With DFT-PBEsol, we obtain for trigonal Mg2Zn2S3Se [P3m1, trigonal] a unit cell volume of 173.2 Å³ and a number of formula units Z of 1.